DFT results

When ordered In₀.₂Al₀.₈P₀.₈Sb₀.₂ (No. 160) (-3% uniaxial strain along [11-20]) is calculated with M08-HX, the computed band-gap energy is 2.45 eV.
When inverse perovskite Yb₃SnO is calculated with HSE06, the computed band-gap energy is 0.00 eV.